DFT results

| formula | symmetry | functional | specific surface energy [J m-2] |
|---|---|---|---|
| TiVN(011) surface | Pmn2_1 | DFT (r2SCAN) | 2.8 |